GGA-PBE gives Rb2LuBr4Cl [P4/mmm] a total spin moment of 0.00 μB per formula unit.
r2SCAN+rVV10 predicts that tetragonal Ni3K2Cs2F10 [#139] has a total magnetic moment per formula unit of 0.00 μB.
GGA-PBE gives monoclinic Mo2KF7 [#10] a total magnetic moment per formula unit of 0.00 μB.
optPBE-vdW gives rhombohedral NdNaO2 [#166] (remark: other calculations of this phase find no net moment) a net magnetic moment of 3.0 μB/formula unit.
PBE+U gives orthorhombic Ta2FeCsO7 [#26] a magnetic moment of 0.00 μB per formula unit.
HSE predicts that tetragonal FeAgO2 [#122] has a magnetic moment per formula unit of 0.00 μB.
r²SCAN predicts that monoclinic MgS2O6 [#14] has a net moment of 0.00 μB/formula unit.
r2SCAN+rVV10 predicts that monoclinic VScCO2 [#11] has a total magnetic moment of 0.00 μB/formula unit.
rev-vdW-DF2 gives monoclinic GeAs a net moment of 0.00 μB/formula unit.
r²SCAN gives tetragonal V2Ca3H4Si2O8 [#122] a net magnetic moment of 0.00 μB/formula unit.
HSE gives hexagonal BiTiTe2 [#187] (remark: another spin order may be lower) a net magnetic moment of 0.91 μB per formula unit.
r2SCAN+rVV10 gives Sc3Se3S [C2/m] a net magnetic moment of 0.00 μB per formula unit.